Within r2SCAN, Al1 B1 N2 in #160 is found to have a mean electron effective mass of 0.42 m_e.
Within HSE06, substitutional Cd on the Al site in amorphous aluminum-oxygen (40 at.% Al and 60 at.% O) (remark: this method missed its lab check; a learned potential made the glass; only 2 of 6 sites gave a value) is found to have a standard deviation over sites of the vertical level above valence band (charge -1 to 0) of 0.25 eV.
P-type transport in Sb2 Zn3 in #12 was studied in r2SCAN + spin-orbit coupling (remark: The undoped crystal's own electrons and holes change the coefficient by 10 μV/K or more up to 10²⁰ per cm³ at 300 K, up to 10²⁰ at 600 K and up to 10²⁰ at 900 K, and the second set's often at heavier doping and lower temperature too. Those values, of which some even have their sign reversed, hang on the overlap, and on giving electrons and holes the same relaxation time. r2SCAN can close a real gap. HSE06 gives these bands no gap), where its highest power factor over relaxation time (300 K) equals 2.7 ×10¹⁰ W/(m K² s), its highest power factor over relaxation time (600 K) equals 10 ×10¹⁰ W/(m K² s) and its highest power factor over relaxation time (900 K) equals 22 ×10¹⁰ W/(m K² s).
Ba3 Bi4 Pt2 in #12 was studied in r2SCAN+rVV10, where its states at Fermi level with spin-orbit coupling equals 0.20 per eV per atom.
Al1 As3 In2 in #36 was studied in HSE06, where its calculated smallest direct gap equals 1.190 eV.
Within rev-vdW-DF2, spinel-type K2Hg(CN)4 is found to have a bulk modulus of 17 GPa.
Within r2SCAN, In4Sn3O12 in P1 is found to have an elastic constant (C24) of 8.0 GPa, an elastic constant (C25) of -15.1 GPa, an elastic constant (C26) of 4.4 GPa, an elastic constant (C34) of 2.6 GPa, an elastic constant (C35) of 19.5 GPa and an elastic constant (C36) of -19.3 GPa.
Within r2SCAN with HSE06 band edges, a S interstitial in Ag4 P2 S7 in #15 is found to have a zero phonon line (hole capture at charge -2) of 1.76 eV, a relaxation energy (hole capture at charge -2) of 0.51 eV, an emission peak if radiative (hole capture at charge -2) of 1.25 eV and an emission width at 300 K (hole capture at charge -2) of 0.39 eV.
Zn(H2PO2)2·H2O in #14 was studied in HSE06, where its calculated least direct gap equals 6.81 eV and its calculated band gap with spin-orbit coupling equals 6.75 eV.
Zr2VAl3 in P63/mmc was studied in PBEsol, where its largest atomic moment equals 1.47 μB, its magnetisation equals 0.20 T, its size of the spin polarisation at Fermi level equals 2 % and its lead of parallel spins over the best other order equals 61 meV per magnetic atom.
Within r2SCAN, Ge4 Ni7 in #44 is found to have a mean Bader basin volume (Ni) of 11.0 Å³ and a mean Bader basin volume (Ge) of 13.8 Å³.
Within PBEsol, substitutional Ti on the Ru site in Bi1 F6 Ru1 in #148 (1 of 4 replaced) (remark: doubtful: two programs disagree under PBEsol) is found to have a spin polarisation near the Fermi level of -64.29 % and a net spin moment of the cell of 2 μB.